[HSE06 + SOC] ordered GeTe0.75S0.25 (P2/c, #13), holes: Seebeck coefficient at 900 K (doping 1e+18 per cm³) = 255 μV/K, Seebeck coefficient at 900 K (doping 1e+19 per cm³) = 407 μV/K, Seebeck coefficient at 900 K (doping 1e+20 per cm³) = 251 μV/K, Seebeck coefficient at 900 K (doping 1e+21 per cm³) = 99 μV/K
[r2SCAN + SOC] InRhO3 (Pnma), electrons (remark: The undoped crystal's own electrons and holes change the coefficient by 10 μV/K or more up to 10¹⁹ per cm³ at 900 K, and the second set's often at heavier doping and lower temperature too. Those values hang on the gap, and on giving electrons and holes the same relaxation time. r2SCAN usually makes a gap too narrow. HSE06 gives these bands a gap of 2.17 eV): Seebeck coefficient at 900 K (doping 1e+18 per cm³) = -378 μV/K, Seebeck coefficient at 900 K (doping 1e+19 per cm³) = -562 μV/K, Seebeck coefficient at 900 K (doping 1e+20 per cm³) = -392 μV/K, Seebeck coefficient at 900 K (doping 1e+21 per cm³) = -208 μV/K
[r2SCAN + SOC] CsCuS4 (P212121, #19), conduction electrons: Seebeck coefficient at 900 K (doping 1e+18 per cm³) = -802 μV/K, Seebeck coefficient at 900 K (doping 1e+19 per cm³) = -603 μV/K, Seebeck coefficient at 900 K (doping 1e+20 per cm³) = -404 μV/K, Seebeck coefficient at 900 K (doping 1e+21 per cm³) = -202 μV/K
[r2SCAN + SOC] MgCdGe2P4 (I-4, #82), conduction electrons: Seebeck coefficient at 900 K (doping 1e+18 per cm³) = -717 μV/K, Seebeck coefficient at 900 K (doping 1e+19 per cm³) = -519 μV/K, Seebeck coefficient at 900 K (doping 1e+20 per cm³) = -324 μV/K, Seebeck coefficient at 900 K (doping 1e+21 per cm³) = -150 μV/K
[r2SCAN + SOC] B1 SrTe, conduction electrons: Seebeck coefficient at 900 K (doping 1e+18 per cm³) = -625 μV/K, Seebeck coefficient at 900 K (doping 1e+19 per cm³) = -428 μV/K, Seebeck coefficient at 900 K (doping 1e+20 per cm³) = -235 μV/K, Seebeck coefficient at 900 K (doping 1e+21 per cm³) = -82 μV/K
[r2SCAN + SOC] SnSi2O6 (C2/c, #15), conduction electrons: Seebeck coefficient at 900 K (doping 1e+18 per cm³) = -548 μV/K, Seebeck coefficient at 900 K (doping 1e+19 per cm³) = -351 μV/K, Seebeck coefficient at 900 K (doping 1e+20 per cm³) = -168 μV/K
[HSE06 + SOC] BaGa4O7 (Pmn21, #31), holes: Seebeck coefficient at 900 K (doping 1e+18 per cm³) = 800 μV/K, Seebeck coefficient at 900 K (doping 1e+19 per cm³) = 601 μV/K, Seebeck coefficient at 900 K (doping 1e+20 per cm³) = 403 μV/K, Seebeck coefficient at 900 K (doping 1e+21 per cm³) = 207 μV/K
[HSE06 + SOC] BaMo2TeO9 (P21, #4), conduction electrons (remark: The electrons are so heavy that they may hop rather than move in bands, which the calculation assumes): Seebeck coefficient at 900 K (doping 1e+18 per cm³) = -820 μV/K, Seebeck coefficient at 900 K (doping 1e+19 per cm³) = -622 μV/K, Seebeck coefficient at 900 K (doping 1e+20 per cm³) = -423 μV/K, Seebeck coefficient at 900 K (doping 1e+21 per cm³) = -219 μV/K